1. Mn4Co3Rh (I4/mmm): r2SCAN mean interband ε2 from 800 to 2500 nm 23
2. La4IrIn (C2/c): r2SCAN nearest neighbours (La–Ir) 2.88 Å, nearest neighbours (La–In) 3.33 Å
3. Hf2Zr7Rh2 (C2/m): r2SCAN energy of formation -0.23 eV per atom
4. LaCr4Am3O12 (Pm): r2SCAN+U hole mass (along b) 2.1 m_e, hole mass (at 5° from c) 8.9 m_e, hole mass (at 5° from the normal to the bc plane) 10 m_e